{"formula": "Gd₂CuAl₁₂", "sg": "P4/nbm", "xc": "PBE+U", "volume of the unit cell [Å³]": 578.7, "number of formula units Z": 2}
{"formula": "ScInO₃", "sg": "R3c", "xc": "LDA", "unit cell volume (hexagonal axes, Z = 6) [Å³]": 356.1, "volume per atom [Å³]": 11.87}
{"formula": "Ga₄AlP₅", "sg": "I4̄m2", "xc": "CHGNet 0.3.0 (machine-learned potential)", "volume of the unit cell [Å³]": 417.1, "number of formula units Z": 2}
{"formula": "Na₂Mo₅O₁₆", "sg": "Fmm2", "xc": "r2SCAN", "unit cell volume (Z = 4) [Å³]": 1193}
{"formula": "In4Al2N5Sb", "sg": "P3m1", "xc": "rev-vdW-DF2", "volume of the conventional unit cell [Å³]": 196.2, "number of formula units Z": 1}
{"formula": "Ba₈In₂Si", "sg": "C2/m", "xc": "r2SCAN", "cell volume V (Z = 2) [Å³]": 992.2}
{"formula": "beta-quartz GeO₂", "xc": "PBEsol", "unit cell volume (Z = 3) [Å³]": 147.4, "volume per atom [Å³]": 16.38}
{"formula": "AlAg₃", "sg": "Pm3̄m", "xc": "PET-OMAD-S (machine-learned potential)", "volume of the conventional unit cell [Å³]": 64.85, "number of formula units Z": 1}